Formula	Symmetry	Case	Method	Lattice thermal conductivity along the a axis [W m⁻¹ K⁻¹]	Lattice thermal conductivity along [010] [W m⁻¹ K⁻¹]	Lattice part of the thermal conductivity along c [W m⁻¹ K⁻¹]
Li3NaGeO4	I41/a, #88	for T = 300 K	r²SCAN	1.9	1.9	2.0